Simulation summary

Within GGA-PBEsol, Na3BrI2 (space group Immm) is found to have a unit-cell volume of 367.0 Å³ and a number of formula units Z of 2. GaB2As3 (space group Imm2) was studied in PET-OMAD-S (machine-learned potential), where its unit cell volume (12 atoms) equals 194.0 Å³ and its volume per atom equals 16.17 Å³. SrTl (space group Pm3̄m, cubic) was studied in GGA-PBE, where its unit cell volume equals 70.39 Å³ and its number of formula units Z equals 1. Within BEEF-vdW, Mg4NiZn3 (space group P4/mmm) is found to have a cell volume V of 138.2 Å³ and a number of formula units Z of 1. Cs₂PbSnBi₂ (space group P3m1, trigonal) was studied in HSE, where its unit cell volume equals 269.1 Å³ and its number of atoms in the cell equals 6. Within MACE-MPA-0 (machine-learned potential), In₂Ga₂BAs₅ (space group Cm, monoclinic) is found to have a conventional cell volume of 477.0 Å³ and a number of atoms in the cell of 20. Within SevenNet-l3i5 (machine-learned potential), BaMn₄O₈ (space group R3̄m, rhombohedral) is found to have a cell volume V (hexagonal axes, Z = 3) of 601.6 Å³. rubidium aluminate (RbAlO₂) (space group Fd3̄m, cubic) was studied in GGA-PBEsol, where its unit cell volume equals 521.5 Å³ and its number of formula units Z equals 8. CoPt₃Al₆ (space group P3m1, trigonal) was studied in GGA-PBEsol, where its unit cell volume equals 152.4 Å³ and its number of atoms in the cell equals 10. Within r²SCAN+rVV10, MnFe₂Co₃ (space group P4/mmm, tetragonal) is found to have a unit cell volume (6 atoms) of 68.41 Å³. Within r²SCAN, Mg₅CdZn₄Sn₂ (space group I4/mmm, tetragonal) is found to have a volume of the unit cell of 469.3 Å³ and a number of atoms in the cell of 24. beta-quartz silica was studied in GGA-PBEsol, where its unit cell volume (Z = 3) equals 123.7 Å³. Nb₅VIrAu (space group Pmm2, orthorhombic) was studied in r²SCAN, where its unit-cell volume (Z = 1) equals 134.6 Å³. BaSc₂NbO₆ (space group R32, rhombohedral) was studied in GGA-PBEsol, where its cell volume V (hexagonal axes, 30 atoms) equals 390.9 Å³. Within r²SCAN, Li₈CaCd₄ (space group I4/mmm, tetragonal) is found to have a unit cell volume (26 atoms) of 546.3 Å³. CoAs6Te2 (space group P-62m) was studied in GGA-PBE, where its unit cell volume (Z = 1) equals 196.3 Å³ and its volume per atom equals 21.81 Å³. Within r²SCAN, BaCdOSe (space group Cmcm, orthorhombic) is found to have a cell volume of 371.7 Å³ and a number of atoms in the cell of 16. CdZn3O4 (space group I-42m) was studied in r²SCAN+rVV10, where its volume of the conventional unit cell equals 203.0 Å³ and its number of atoms in the cell equals 16. Ti₃MoSi₂C₆ (space group C2, monoclinic) was studied in r²SCAN+D3(BJ)-ATM, where its unit cell volume equals 289.3 Å³ and its number of atoms in the cell equals 24. Within PET-MAD-S 1.6+D3(BJ) (machine-learned potential), Bi2STeBr2 (space group P3m1) is found to have a volume of the conventional unit cell (6 atoms) of 193.7 Å³. Within PET-MAD-S 1.6+D3(BJ) (machine-learned potential), In₄PAsBiSb (space group Pm, monoclinic) is found to have a unit cell volume of 248.2 Å³ and a number of formula units Z of 1. Within r²SCAN, CsRhPt₃P₂ (space group P4/nmm, tetragonal) is found to have a unit cell volume (14 atoms) of 286.6 Å³. TlFeO₂ (space group R3m, rhombohedral) was studied in r²SCAN+U, where its cell volume (hexagonal axes) equals 162.6 Å³ and its number of formula units Z equals 3. K₂Si₃C (space group R32, rhombohedral) was studied in GGA-PBE, where its unit cell volume (hexagonal axes) equals 1021 Å³ and its number of formula units Z equals 6.